First-principles data

Ir3Ge7-type Mo$_{3}$Sb$_{7}$
functional: GGA-PBE
cell volume V (Z = 4): 903.0 Å³

monoclinic GeCO$_{4}$ in Cc
functional: PW91
cell volume (24 atoms): 300.5 Å³

rutile IrO$_{2}$
functional: PET-OMAD-S (machine-learned potential)
unit-cell volume: 63.15 Å³
number of formula units Z: 2

GdYH2O2 in P-4m2
functional: r²SCAN
volume of the unit cell: 75.36 Å³
number of formula units Z: 1

rhombohedral InOF in R$\bar{3}$m
functional: PET-MAD-S 1.6 (machine-learned potential)
unit cell volume (hexagonal axes, 18 atoms): 213.1 Å³
volume per atom: 11.84 Å³

Cs2N3I in P4/mbm
functional: r²SCAN
unit cell volume (Z = 2): 366.8 Å³

MgCd2O3 in P3m1
functional: MS-B86bl
conventional cell volume: 91.90 Å³
number of atoms in the cell: 6
volume per atom: 15.32 Å³

monoclinic ZnAs$_{2}$
functional: HSE
volume of the unit cell (24 atoms): 567.6 Å³